[r²SCAN+rVV10 with HSE06 band edges] CdIn2GeAs4 (I-42m, #121), Y substitutional on Cd: (+/0) CTL above the VBM = 0.46 eV, (+/0) CTL below the CBM = 0.00 eV
[HSE] Sr5P8 (C2/m), Se on P's site, site 4i at 0.29 0 0.74 (remark: further charges may be stable): (+/-) CTL above the VBM = 1.23 eV, (+/-) CTL below the CBM = 0.64 eV
[r²SCAN with HSE06 band edges] bismuth indium oxide Bi3InO6 (R-3, #148), H interstitial: (+/-) CTL above the VBM = 2.52 eV, (+/-) CTL below the CBM = 0.87 eV
[r²SCAN with HSE06 band edges] KNaLaNbO5 (P4/nmm, #129), Ba substitutional on K (remark: further charges may be stable): (+/0) CTL above the VBM = 4.10 eV
[HSE] lithium triniobate (Cmcm, #63), N substitutional on O, site 4c at 0 0.79 0.25: (+/0) CTL above the VBM = 1.00 eV, (+/0) CTL below the CBM = 3.15 eV, (0/-) CTL above the VBM = 1.46 eV, (0/-) CTL below the CBM = 2.69 eV
[r²SCAN with HSE06 band edges] Y3CuGeS7 (P63, #173), vacancy on the S sublattice, site 6c at 0.1 0.58 0.26 (remark: further charges may be stable): (2+/0) CTL above the VBM = 0.78 eV, (2+/0) CTL below the CBM = 2.08 eV
[r²SCAN with HSE06 band edges] sodium silver zinc fluoride NaAgZnF4 (Imma, #74), antisite Zn on the Na sublattice (remark: further charges may be stable): (+/-) CTL above the VBM = 3.41 eV
[r²SCAN with HSE06 band edges] K2(OH)Br (P21/m), Br on O's site: (+/0) CTL above the VBM = 3.34 eV, (+/0) CTL below the CBM = 1.83 eV, (0/-) CTL above the VBM = 3.74 eV, (0/-) CTL below the CBM = 1.43 eV
[r²SCAN with HSE06 band edges] CaPdP2O7 (Imma, #74), Y substitutional on Ca: (+/0) CTL above the VBM = 2.09 eV, (+/0) CTL below the CBM = 0.28 eV
[HSE] wurtzite cadmium selenide, vacancy on the Cd sublattice (remark: further charges may be stable): (2+/0) CTL above the VBM = 0.52 eV, (2+/0) CTL below the CBM = 1.06 eV, (0/2-) CTL above the VBM = 0.74 eV, (0/2-) CTL below the CBM = 0.85 eV
[HSE] AgIn3P2Se2 (P-4m2), Se vacancy: (2+/0) CTL above the VBM = 0.32 eV, (2+/0) CTL below the CBM = 0.62 eV, (0/-) CTL above the VBM = 0.91 eV, (0/-) CTL below the CBM = 0.03 eV
[r²SCAN+rVV10 with HSE06 band edges] Ba4In2Te2Se5 (P4/mbm), In on Ba's site, site 4g at 0.15 0.66 0: (+/0) CTL above the VBM = 0.95 eV, (+/0) CTL below the CBM = 1.71 eV, (0/-) CTL above the VBM = 1.01 eV, (0/-) CTL below the CBM = 1.66 eV
[DD-RSH-CAM] magnesium mercury zinc sulfide MgHgZn2S4 (I-42m, #121), Li substitutional on Mg: (+/-) CTL above the VBM = 1.03 eV, (+/-) CTL below the CBM = 2.26 eV
[r²SCAN+rVV10 with HSE06 band edges] ordered Cd0.5Zn0.5Se (Cm, #8), H interstitial: (+/-) CTL above the VBM = 1.40 eV, (+/-) CTL below the CBM = 0.45 eV
[PBE0] monoclinic hafnia (P21/c, #14), W substitutional on Hf complexed with an O interstitial: (0/-) CTL above the VBM = 3.68 eV
[HSE] C6H7NO2S (Pc), H vacancy, site 2a at 0.93 0.14 0.53: (+/0) CTL above the VBM = 0.07 eV, (+/0) CTL below the CBM = 4.85 eV, (0/-) CTL above the VBM = 3.60 eV, (0/-) CTL below the CBM = 1.33 eV
[r²SCAN] beta-Ga2O3 (C2/m), C on O's site next to Li on Ga's site (remark: C_O–Li_Ga(+4) has rearranged away from the named sites): (4+/2+) CTL above the VBM = 1.81 eV
[DD-RSH-CAM] CaGe2O5 (P-1), interstitial H: (+/-) CTL above the VBM = 5.55 eV, (+/-) CTL below the CBM = 0.80 eV
[r²SCAN] c-boron nitride, S substitutional on N complexed with a vacancy on the N sublattice (remark: S_N–v_N(0) can rearrange into a lower defect; S_N–v_N can rearrange into a lower defect): (+/0) CTL above the VBM = 3.08 eV
[HSE] calcium zirconium vanadium oxide CaZrV2O8 (I-4m2, #119), Cr substitutional on Zr: (0/-) CTL above the VBM = 1.33 eV, (0/-) CTL below the CBM = 2.65 eV, (-/2-) CTL above the VBM = 3.50 eV, (-/2-) CTL below the CBM = 0.48 eV
[r²SCAN+rVV10 with HSE06 band edges] Ba2BiInS5 (Cmc21), In vacancy (remark: further charges may be stable): (3+/+) CTL above the VBM = 0.42 eV, (3+/+) CTL below the CBM = 1.86 eV, (+/-) CTL above the VBM = 0.91 eV, (+/-) CTL below the CBM = 1.36 eV, (-/3-) CTL above the VBM = 1.26 eV, (-/3-) CTL below the CBM = 1.02 eV
[r²SCAN with HSE06 band edges] ordered ZnSe0.875S0.125 (F-43m, #216), N substitutional on S: (0/-) CTL above the VBM = 0.12 eV, (0/-) CTL below the CBM = 2.35 eV
[r²SCAN] hexagonal gallium(III) nitride, Be substitutional on Ga complexed with a Mn substitutional on Ga: (+/0) CTL above the VBM = 0.86 eV, (0/-) CTL above the VBM = 1.26 eV, (-/2-) CTL above the VBM = 1.94 eV
[HSE] La2Ag2O2TeSe (P4mm, #99), vacancy on the Se sublattice: (2+/+) CTL above the VBM = 0.33 eV, (2+/+) CTL below the CBM = 1.71 eV, (+/0) CTL above the VBM = 0.43 eV, (+/0) CTL below the CBM = 1.62 eV